MoP [Pnma] / PET-OMAD-S (machine-learned potential) / volume of the unit cell: 113.4 Å³ / number of atoms in the cell: 8
Th2FeSnN2As2 [P-4m2, No. 115] / rSCAN / unit cell volume: 156.8 Å³ / number of formula units Z: 1 / volume per atom: 19.60 Å³
C6Al2Cl10N2S4 [P-1, No. 2] / PET-MAD-S 1.6+D3(BJ) (machine-learned potential) / volume of the unit cell (Z = 1): 523.5 Å³
TiRhAl4 [Cmmm, No. 65] / SevenNet-l3i5 (machine-learned potential) / cell volume (Z = 2): 218.8 Å³
K2SrRu2O7 [I4/mmm, No. 139] / DFT-r2SCAN / volume of the unit cell (Z = 2): 322.3 Å³ / volume per atom: 13.43 Å³
K2TeBrF6 [Fm-3m] / MACE-MPA-0 (machine-learned potential) / volume of the unit cell: 925.3 Å³ / number of formula units Z: 4
Mg3ZnS3O [Amm2] / DFT-PBEsol / unit cell volume (16 atoms): 260.1 Å³
CsBiCd2Br8 [C2/m, No. 12] / r2SCAN+rVV10 / conventional cell volume (Z = 2): 860.9 Å³ / volume per atom: 35.87 Å³
Pb3ZnS2Se2 [R3m, No. 160] / DFT-HSE06 / cell volume V (hexagonal axes, Z = 3): 625.8 Å³
Ti2WC2N [P63/mmc] / DFT-r2SCAN / unit cell volume (Z = 2): 119.0 Å³ / volume per atom: 9.920 Å³
LuY2Pt2 [P4/mbm, No. 127] / DFT-r2SCAN / unit-cell volume (10 atoms): 232.4 Å³
CrP2N5 [Imm2, No. 44] / r2SCAN+rVV10 / cell volume: 165.3 Å³ / number of atoms in the cell: 16 / volume per atom: 10.33 Å³
ScAs [P63/mmc] / DFT-r2SCAN / unit cell volume (4 atoms): 84.79 Å³
CsGaTeSe [C2/m] / r2SCAN+rVV10 / unit cell volume: 591.7 Å³ / number of formula units Z: 4
BeHgMgS3 [Imm2] / DFT-PBEsol / cell volume (12 atoms): 243.5 Å³ / volume per atom: 20.29 Å³
Ni5AgIn9 [P31m, No. 157] / DFT-HSE06 / unit-cell volume (15 atoms): 274.8 Å³
Rb2K2Sb2O5 [Cm, No. 8] / DFT-r2SCAN / cell volume (22 atoms): 495.2 Å³ / volume per atom: 22.51 Å³
RbRaF6 [P-3] / DFT-PBEsol / conventional cell volume: 412.2 Å³ / number of formula units Z: 3
TaMoRu3Rh3 [P-6m2, No. 187] / DFT-PBEsol / unit cell volume: 112.0 Å³ / number of formula units Z: 1
InAl2As3 [Cc] / MACE-MPA-0+D3(BJ) (machine-learned potential) / unit cell volume (Z = 4): 586.8 Å³
NaBa2BiO [P4/mmm, No. 123] / r2SCAN+rVV10 / volume of the unit cell: 144.5 Å³ / number of atoms in the cell: 5
Hf5AgSn3 [P6_3/mcm, No. 193] / DFT-r2SCAN / volume of the unit cell (Z = 2): 376.7 Å³
Ba4IrAu [I4/mcm, No. 140] / DFT-r2SCAN / unit cell volume: 929.3 Å³ / number of formula units Z: 4 / volume per atom: 38.72 Å³
BaPbTe2 [R-3m, No. 166] / r2SCAN+rVV10 / unit-cell volume (hexagonal axes, 12 atoms): 463.8 Å³
RbPO3 [P21/c] / DFT-r2SCAN / unit cell volume (Z = 4): 331.8 Å³ / volume per atom: 16.59 Å³
HfSSe [P2/m, No. 10] / rev-vdW-DF2 / unit cell volume (6 atoms): 141.8 Å³
Sr4SSe3 [P4/mmm] / DFT-PBEsol / cell volume V: 232.8 Å³ / number of atoms in the cell: 8 / volume per atom: 29.09 Å³
Pt3AgGa2 [P4/mmm, No. 123] / DFT-r2SCAN / cell volume (6 atoms): 91.26 Å³ / volume per atom: 15.21 Å³
anti-Ruddlesden-Popper Sr4P2O / DFT-r2SCAN / volume of the unit cell (Z = 2): 370.7 Å³ / volume per atom: 26.48 Å³
Ge4Se3S [Pc] / rev-vdW-DF2 / volume of the unit cell (16 atoms): 365.8 Å³ / volume per atom: 22.86 Å³
Cs3Mo5S10Cl3 [P21] / r2SCAN+rVV10 / unit-cell volume: 1131 Å³ / number of atoms in the cell: 42 / volume per atom: 26.93 Å³
Li5Si2As4 [C2/m, No. 12] / DFT-r2SCAN / unit cell volume (22 atoms): 408.8 Å³